Simulation summary

We ran r2SCAN meta-GGA on Cs3NaSe2 [Ibam] and found that its r2SCAN band gap without spin-orbit coupling is 2.41 eV.